First-principles data

At the DFT-r2SCAN level, Nb$_{2}$Ru$_{5}$GaSi$_{2}$ (space group P4/mbm) shows a bare Drude plasma energy of 2.99 eV, a smallest principal Drude plasma energy ħω_p of 1.48 eV, a lowest plasmon energy ħω_pl of 22.08 eV, an opaque-surface solar absorptance α$_{sol}$ of 45 %, a VLT (10 nm film) of 20 % and a width of the energy range where the principal components of Re ε differ in sign of 0.23 eV.